Simulation summary

Compound	Symmetry	System	Theory	Result
CuCaAs2(410) surface	#62	-	the study of adsorption in HSE06+D4 (starting from r²SCAN's structures)	HSE06-D4 Ead of H -0.18 eV
HfGeSi	Cmcm	(010) surface, slab: large	the study of adsorption in HSE06+D4 (starting from r²SCAN's structures)	HSE06-D4 Ead of H -0.12 eV; OH adsorption energy (HSE06+D4) -0.19 eV; difference in adsorption energies (H minus OH) at the HSE06-D4 level 0.07 eV
AlNi3LiO5(151) surface	#12	-	the study of adsorption in HSE06+D4 (starting from r²SCAN's structures)	HSE06-D4 Ead of H 0.92 eV
InZn2Ca(001) surface	#51	-	the study of adsorption in HSE06+D4 (starting from r²SCAN's structures)	HSE06-D4 Ead of H -0.26 eV; CO adsorption energy (HSE06+D4) -0.49 eV; difference in adsorption energies (H minus CO) at the HSE06-D4 level 0.23 eV